{"formula": "monoclinic MgAl₂TeS₆", "sg": "C2/c", "case": "at 300 K", "xc": "r2SCAN meta-GGA", "frequency below which phonons contribute 50% of κL [1/cm]": 42, "frequency below which phonons contribute 90% of κL [1/cm]": 161}
{"formula": "tetragonal Co₂FeF₆", "sg": "P4₂/mnm", "case": "at 300 K", "xc": "r²SCAN+U", "frequency below which phonons contribute 50% of κL [1/cm]": 81, "frequency below which phonons contribute 90% of κL [1/cm]": 197}
{"formula": "monoclinic BaCu(SeO₃)₂", "sg": "C2/c", "case": "at 300 K", "xc": "r2SCAN meta-GGA", "frequency below which phonons contribute 50% of κL [1/cm]": 46, "frequency below which phonons contribute 90% of κL [1/cm]": 234}
{"formula": "monoclinic Ba₃Mg₂As₄", "sg": "C2/m", "case": "at 300 K", "xc": "r²SCAN+rVV10", "frequency below which phonons contribute 50% of κL [1/cm]": 44, "frequency below which phonons contribute 90% of κL [1/cm]": 100}
{"formula": "CdI2-type tin diselenide", "case": "at 600 K", "xc": "r²SCAN+rVV10", "frequency below which phonons contribute 50% of κL [1/cm]": 54, "frequency below which phonons contribute 90% of κL [1/cm]": 118}
{"formula": "tetragonal CuGa₃As₂Te₂", "sg": "P4̄m2", "case": "at 300 K", "xc": "r²SCAN+rVV10", "frequency below which phonons contribute 50% of κL [1/cm]": 45, "frequency below which phonons contribute 90% of κL [1/cm]": 100}
{"formula": "orthorhombic Ba₂VN₃", "sg": "Cmce", "case": "at 300 K", "xc": "r2SCAN meta-GGA", "frequency below which phonons contribute 50% of κL [1/cm]": 55, "frequency below which phonons contribute 90% of κL [1/cm]": 391}
{"formula": "monoclinic SrCuP₂O₇", "sg": "P2₁/c", "case": "at 300 K", "xc": "r2SCAN meta-GGA", "frequency below which phonons contribute 50% of κL [1/cm]": 53, "frequency below which phonons contribute 90% of κL [1/cm]": 160}
{"formula": "monoclinic Ba₂CaP₂", "sg": "P2₁/c", "case": "at 300 K", "xc": "r²SCAN+rVV10", "frequency below which phonons contribute 50% of κL [1/cm]": 30, "frequency below which phonons contribute 90% of κL [1/cm]": 170}
{"formula": "Mn3Sn2", "sg": "Pnma", "case": "at 300 K", "xc": "r2SCAN meta-GGA", "frequency below which phonons contribute 50% of κL [1/cm]": 41, "frequency below which phonons contribute 90% of κL [1/cm]": 116}
{"formula": "triclinic CuRu₂(P₂O₇)₂", "sg": "P1̄", "case": "at 300 K", "xc": "r2SCAN meta-GGA", "frequency below which phonons contribute 50% of κL [1/cm]": 60, "frequency below which phonons contribute 90% of κL [1/cm]": 199}
{"formula": "orthorhombic Cs₃NbSe₄", "sg": "Pnma", "case": "at 300 K", "xc": "r²SCAN+rVV10", "frequency below which phonons contribute 50% of κL [1/cm]": 22, "frequency below which phonons contribute 90% of κL [1/cm]": 68}